r²SCAN run on Sr2Cu5Ga4 (Fmmm) finished: mean Bader basin volume V_Bader of Sr = 19.2 Å³, mean Bader basin volume V_Bader of Cu = 17.6 Å³, mean Bader basin volume V_Bader of Ga = 19.0 Å³
r2SCAN+rVV10 run on Ba₂Rh₃Bi₅ (Ibam) finished: mean Bader basin volume V_Bader of Ba = 26.8 Å³, mean Bader basin volume V_Bader of Rh = 23.3 Å³, mean Bader basin volume V_Bader of Bi = 28.7 Å³
r²SCAN run on MoCoNi₂ (Cmcm) finished: mean Bader basin volume V_Bader of Mo = 13.0 Å³, mean Bader basin volume V_Bader of Co = 11.0 Å³, mean Bader basin volume V_Bader of Ni = 11.2 Å³
r²SCAN run on UPS (P4/nmm) finished: mean Bader basin volume V_Bader of U = 18.8 Å³, mean Bader basin volume V_Bader of P = 19.0 Å³, mean Bader basin volume V_Bader of S = 22.2 Å³
r²SCAN run on Hg₄InBr (P1̄) finished: mean Bader basin volume V_Bader of Hg = 29.9 Å³, mean Bader basin volume V_Bader of In = 25.4 Å³, mean Bader basin volume V_Bader of Br = 33.7 Å³
r²SCAN run on ScAu₂Ge (Cmcm) finished: mean Bader basin volume V_Bader of Sc = 11.6 Å³, mean Bader basin volume V_Bader of Au = 22.8 Å³, mean Bader basin volume V_Bader of Ge = 16.4 Å³
r²SCAN run on Zr₂W₄Zn₃C₃ (C2/c) finished: mean Bader basin volume V_Bader of Zr = 14.3 Å³, mean Bader basin volume V_Bader of W = 15.1 Å³, mean Bader basin volume V_Bader of Zn = 15.9 Å³, mean Bader basin volume V_Bader of C = 10.1 Å³
r2SCAN+rVV10 run on C₁₆H₂₈CuN₂O₁₀S₄ (P1̄) finished: mean Bader basin volume V_Bader of N = 10.2 Å³, mean Bader basin volume V_Bader of H = 4.6 Å³, mean Bader basin volume V_Bader of Cu = 13.6 Å³, mean Bader basin volume V_Bader of C = 7.2 Å³, mean Bader basin volume V_Bader of O = 17.4 Å³, mean Bader basin volume V_Bader of S = 27.9 Å³
r²SCAN run on PdAl4Si (R-3m) finished: mean Bader basin volume V_Bader of Pd = 35.8 Å³, mean Bader basin volume V_Bader of Al = 9.2 Å³, mean Bader basin volume V_Bader of Si = 32.4 Å³
r²SCAN run on Sc4Ni3C5 (C2/m) finished: mean Bader basin volume V_Bader of Sc = 10.7 Å³, mean Bader basin volume V_Bader of Ni = 15.6 Å³, mean Bader basin volume V_Bader of C = 12.2 Å³
r²SCAN run on AcBeGeH (P3m1) finished: mean Bader basin volume V_Bader of Ac = 24.4 Å³, mean Bader basin volume V_Bader of Be = 4.0 Å³, mean Bader basin volume V_Bader of Ge = 33.5 Å³, mean Bader basin volume V_Bader of H = 8.1 Å³
r²SCAN run on Ti2Cr (Cmcm) finished: mean Bader basin volume V_Bader of Ti = 14.3 Å³, mean Bader basin volume V_Bader of Cr = 20.6 Å³
r²SCAN run on Mn₂Pd₉Cu (P4/mmm) finished: mean Bader basin volume V_Bader of Mn = 10.7 Å³, mean Bader basin volume V_Bader of Pd = 15.8 Å³, mean Bader basin volume V_Bader of Cu = 11.3 Å³
r²SCAN run on LaPtZn (Pnma) finished: mean Bader basin volume V_Bader of La = 21.3 Å³, mean Bader basin volume V_Bader of Pt = 27.0 Å³, mean Bader basin volume V_Bader of Zn = 16.1 Å³
r2SCAN+U run on BaNdMn₂O₆ (P4/mmm) finished: mean Bader basin volume V_Bader of Ba = 20.1 Å³, mean Bader basin volume V_Bader of Nd = 15.6 Å³, mean Bader basin volume V_Bader of Mn = 7.0 Å³, mean Bader basin volume V_Bader of O = 11.4 Å³
r²SCAN run on La₃Ir₃Sb₄ (I4̄3d) finished: mean Bader basin volume V_Bader of La = 21.3 Å³, mean Bader basin volume V_Bader of Ir = 24.6 Å³, mean Bader basin volume V_Bader of Sb = 27.6 Å³
r²SCAN run on Ti₄CoSi (P4/mcc) finished: mean Bader basin volume V_Bader of Ti = 13.0 Å³, mean Bader basin volume V_Bader of Co = 18.3 Å³, mean Bader basin volume V_Bader of Si = 20.5 Å³
r²SCAN run on Ba2Pt4CuZn3 (P-4m2) finished: mean Bader basin volume V_Bader of Ba = 23.6 Å³, mean Bader basin volume V_Bader of Pt = 24.8 Å³, mean Bader basin volume V_Bader of Cu = 14.6 Å³, mean Bader basin volume V_Bader of Zn = 13.8 Å³
r2SCAN+rVV10 run on Ba₅Sb₂O₂ (P4/mmm) finished: mean Bader basin volume V_Bader of Ba = 28.6 Å³, mean Bader basin volume V_Bader of Sb = 58.3 Å³, mean Bader basin volume V_Bader of O = 19.2 Å³
r2SCAN+rVV10 run on K₂PmDySe₄ (P2/m) finished: mean Bader basin volume V_Bader of K = 21.3 Å³, mean Bader basin volume V_Bader of Pm = 19.2 Å³, mean Bader basin volume V_Bader of Dy = 16.7 Å³, mean Bader basin volume V_Bader of Se = 38.8 Å³
r²SCAN run on Li₂SrSnS₄ (I4̄2m) finished: mean Bader basin volume V_Bader of Li = 3.9 Å³, mean Bader basin volume V_Bader of Sr = 19.6 Å³, mean Bader basin volume V_Bader of Sn = 16.9 Å³, mean Bader basin volume V_Bader of S = 33.8 Å³
r²SCAN run on Co₂ZnGa (I4/mmm) finished: mean Bader basin volume V_Bader of Co = 12.0 Å³, mean Bader basin volume V_Bader of Zn = 11.0 Å³, mean Bader basin volume V_Bader of Ga = 12.0 Å³
r²SCAN run on Ca₂Ir₃Sn₅ (Cmc2₁) finished: mean Bader basin volume V_Bader of Ca = 13.3 Å³, mean Bader basin volume V_Bader of Ir = 26.2 Å³, mean Bader basin volume V_Bader of Sn = 21.5 Å³
r2SCAN+U run on Bi₂CoFeO₆ (P4mm) finished: mean Bader basin volume V_Bader of Bi = 18.7 Å³, mean Bader basin volume V_Bader of Co = 8.7 Å³, mean Bader basin volume V_Bader of Fe = 8.7 Å³, mean Bader basin volume V_Bader of O = 12.9 Å³
r²SCAN run on La₂Fe₂O₅S₂ (C2/m) finished: mean Bader basin volume V_Bader of La = 18.9 Å³, mean Bader basin volume V_Bader of Fe = 9.4 Å³, mean Bader basin volume V_Bader of O = 15.2 Å³, mean Bader basin volume V_Bader of S = 25.2 Å³
r²SCAN run on SrMgPd₂Zn₂ (P3̄m1) finished: mean Bader basin volume V_Bader of Sr = 20.7 Å³, mean Bader basin volume V_Bader of Mg = 6.1 Å³, mean Bader basin volume V_Bader of Pd = 27.9 Å³, mean Bader basin volume V_Bader of Zn = 19.2 Å³
r²SCAN run on Sc₂CoSi (Amm2) finished: mean Bader basin volume V_Bader of Sc = 11.7 Å³, mean Bader basin volume V_Bader of Co = 22.3 Å³, mean Bader basin volume V_Bader of Si = 23.8 Å³
r2SCAN+rVV10 run on TlAuCl₅ (P1̄) finished: mean Bader basin volume V_Bader of Tl = 25.7 Å³, mean Bader basin volume V_Bader of Au = 20.3 Å³, mean Bader basin volume V_Bader of Cl = 29.3 Å³
r2SCAN+rVV10 run on Cd2I3Br (Pmm2) finished: mean Bader basin volume V_Bader of Cd = 22.5 Å³, mean Bader basin volume V_Bader of I = 48.8 Å³, mean Bader basin volume V_Bader of Br = 39.5 Å³
r²SCAN run on Zn2NI (Pnma) finished: mean Bader basin volume V_Bader of Zn = 13.6 Å³, mean Bader basin volume V_Bader of N = 14.0 Å³, mean Bader basin volume V_Bader of I = 38.1 Å³
r2SCAN+rVV10 run on AcNpN₂I (P2₁/m) finished: mean Bader basin volume V_Bader of Ac = 25.7 Å³, mean Bader basin volume V_Bader of Np = 21.2 Å³, mean Bader basin volume V_Bader of N = 15.8 Å³, mean Bader basin volume V_Bader of I = 47.6 Å³
r2SCAN+rVV10 run on IrSF (R3m) finished: mean Bader basin volume V_Bader of Ir = 15.8 Å³, mean Bader basin volume V_Bader of S = 18.8 Å³, mean Bader basin volume V_Bader of F = 12.7 Å³